DFT results

compound; space group; system; theory; paramagnetic DMFT band gap [eV]; DMFT quasiparticle mass enhancement m*/mb; coefficient of the T-linear electronic heat capacity per formula unit in DMFT [mJ/(mol K²)]; largest dynamically screened local magnetic moment along a single axis in the paramagnetic phase (DMFT) [μB]; largest equal-time local moment along one axis in DMFT [μB]
Ni18AlO38; R-3; double counting: following, bands: r2scan, kelvin: 600; r2SCAN+DMFT at 600 K, paramagnetic; 0.0; 1.09; 58.2; 0.06; 1.18